According to DFT-PBEsol, K₂TeBr₄I₂ (space group I4/m) has a unit-cell volume of 641.3 Å³ and a number of formula units Z of 2.

At the DFT-r2SCAN level, Zn₄Se₃Te (space group P3m1) shows a unit-cell volume of 193.4 Å³, a number of formula units Z of 1 and a volume per atom of 24.18 Å³.

At the DFT-PBEsol level, TaVSe5 (space group I4mm) shows a unit-cell volume (Z = 2) of 506.7 Å³ and a volume per atom of 36.19 Å³.

At the PBE+D3 level, Al₃InN₄ (aluminum indium nitride) (space group Pm3̄m) shows a unit-cell volume of 78.11 Å³ and a number of formula units Z of 1.

According to HSE06+D3, WMo2Se2S4 (space group Cmcm) has a unit-cell volume of 627.8 Å³, a number of formula units Z of 4 and a volume per atom of 17.44 Å³.

According to PET-OMat-S (machine-learned potential), PbSnTe₂ (lead tin telluride) (space group Pmma) has a unit-cell volume (8 atoms) of 278.1 Å³.

At the DFT-r2SCAN level, RbNaMg₂Bi₂ intermetallic (space group P4mm) shows a unit-cell volume of 202.2 Å³ and a number of formula units Z of 1.

According to DFT-r2SCAN, LiRuO3 (space group R-3) has a unit-cell volume (hexagonal axes) of 315.6 Å³, a number of formula units Z of 6 and a volume per atom of 10.52 Å³.

According to r2SCAN+rVV10, Na₂TiCrTe₄ (sodium titanium chromium telluride) (space group P2/m) has a unit-cell volume (8 atoms) of 211.1 Å³.

According to SevenNet-0 (machine-learned potential), SrBi₂TiO₆ (strontium bismuth titanium oxide) (space group R3) has a unit-cell volume (hexagonal axes, Z = 3) of 462.1 Å³.

According to DFT-r2SCAN, LaCo₆Ge₄ (lanthanum cobalt germanide) (space group P6̄m2) has a unit-cell volume (Z = 1) of 153.4 Å³.

According to DFT-PBEsol, PbSnHgSe₃ (lead tin mercury selenide) (space group Imm2) has a unit-cell volume of 309.9 Å³, a number of formula units Z of 2 and a volume per atom of 25.83 Å³.

At the DFT-PBEsol level, MoGeSi (space group Cmmm) shows a unit-cell volume of 172.3 Å³, a number of atoms in the cell of 12 and a volume per atom of 14.36 Å³.

According to HSEsol, In3GaBi4 (space group P-4m2) has a unit-cell volume (8 atoms) of 283.7 Å³.

According to PW91, PtNi₃Pb₄ intermetallic (space group R3m) has a unit-cell volume (hexagonal axes, Z = 3) of 476.7 Å³.

According to DFT-PBE, Al₄ZrC₄ (aluminum zirconium carbide) (space group P3̄m1) has a unit-cell volume (Z = 2) of 215.0 Å³.

According to DFT-r2SCAN, BaSrZr₂O₆ (barium strontium zirconium oxide) (space group R3m) has a unit-cell volume (hexagonal axes) of 437.6 Å³ and a number of formula units Z of 3.

According to DFT-PBEsol, FeNi intermetallic (space group Pm3̄m) has a unit-cell volume of 22.12 Å³ and a number of atoms in the cell of 2.

At the SCAN+rVV10 level, ZrZn₂ intermetallic (space group P6̄2m) shows a unit-cell volume of 148.3 Å³, a number of formula units Z of 3 and a volume per atom of 16.48 Å³.

According to RPBE, SnP₃ (tin phosphide) (space group R3̄m) has a unit-cell volume (hexagonal axes) of 541.8 Å³ and a number of atoms in the cell of 24.

According to r2SCAN+D3(BJ), C₁₈H₄F₄N₄O₄ (space group P1̄) has a unit-cell volume of 372.7 Å³, a number of atoms in the cell of 34 and a volume per atom of 10.96 Å³.

At the DFT-r2SCAN level, Bi4MgO9 (space group P2/c) shows a unit-cell volume (28 atoms) of 398.2 Å³.

According to r2SCAN+rVV10, Zn₃InAlSe₆ (zinc indium aluminum selenide) (space group R3) has a unit-cell volume (hexagonal axes, 33 atoms) of 802.6 Å³.

At the DFT-PBEsol level, Ag₂Zr₂Zn intermetallic (space group I4/mmm) shows a unit-cell volume of 180.3 Å³ and a number of atoms in the cell of 10.